Calculated properties

r2SCAN meta-GGA gives tetragonal Sr2NiPdB2N2 (P-4m2) a density ρ of 5.80 g/cm³, an energy above the lowest-energy combination of other phases of 46 meV/atom, a cohesive energy of 5.18 eV atom⁻¹ and a density of states at the Fermi energy of 0.07 per eV per atom. r2SCAN+rVV10 predicts that amorphous Zr53Hf26La21 oxide (remark: a learned potential made the glass) has a density ρ of 6.694 g/cm³, a tensile modulus of 122.188 GPa, a mean coordination of the cations of 6.635, an average bond length d_avg of 2.216 angstrom and an energy of formation from the elements of -3.720 eV atom⁻¹. r2SCAN meta-GGA predicts that rhombohedral BAl4PSb4 (R3m) has a density ρ of 4.164 g/cm³, a mean nearest-neighbour (NN) spacing of 2.471 angstrom, a lattice parameter along the a axis of 4.139 angstrom, a lattice parameter c of 51.33 angstrom and an average distance from the B site to its 4 nearest neighbors of 2.442 angstrom. r2SCAN+rVV10 predicts that rhombohedral K3Au3Sb2 (R-3m) has a density ρ of 6.71 g/cm³, an energy above the lowest-energy combination of other phases of -31 meV/atom and a cohesive energy of 2.98 eV atom⁻¹. r2SCAN+rVV10 gives Cu2BeSnS4 (I-42m) a density ρ of 4.39 g/cm³, an energy above the lowest-energy combination of other phases of 25 meV/atom and a cohesive energy of 4.11 eV atom⁻¹. r2SCAN meta-GGA gives a random alloy of Lu2Ru1.5Ti0.5O7 (Fd-3m) a density ρ of 8.37 g/cm³. r2SCAN+rVV10 gives monoclinic Sc3In2Se6 (C2/m) a density ρ of 5.02 g/cm³, an energy above the lowest-energy combination of other phases of 70 meV/atom, a cohesive energy of 4.56 eV atom⁻¹ and a density of states at the Fermi energy of 0.30 per eV per atom. r2SCAN+rVV10 predicts that amorphous AsTeSe (atomic ratio As:Te:Se = 23:16:61) (remark: a learned potential made the glass) has a density ρ of 4.64 g/cm³. r2SCAN meta-GGA predicts that rhombohedral Y2PdZn16 (R3m) has a density ρ of 7.49 g/cm³, an energy above the lowest-energy combination of other phases of -2 meV/atom, a cohesive energy of 2.21 eV atom⁻¹ and a density of states at the Fermi energy of 0.33 per eV per atom. r2SCAN meta-GGA predicts that monoclinic Li2Sn2S3 (C2/m) has a density ρ of 3.36 g/cm³, an energy above the lowest-energy combination of other phases of 46 meV/atom and a cohesive energy of 3.53 eV atom⁻¹. r2SCAN+rVV10 predicts that amorphous Si22.2Al12.5Zr3.6B2O32.2N27.4 (remark: a learned potential made the glass) has a density ρ of 3.111 g/cm³, a tensile modulus of 150.274 GPa, a mean coordination of the cations of 4.213, an average bond length d_avg of 1.788 angstrom and an energy of formation from the elements of -2.127 eV atom⁻¹. r2SCAN meta-GGA gives tetragonal BaCdPt2Ga (I-4m2) a density ρ of 10.43 g/cm³, a mean nearest-neighbour (NN) spacing of 2.832 angstrom, a lattice parameter along the a axis of 4.439 angstrom, a lattice parameter c of 11.47 angstrom and an average distance from the Ga site to its 8 nearest neighbors of 2.912 angstrom.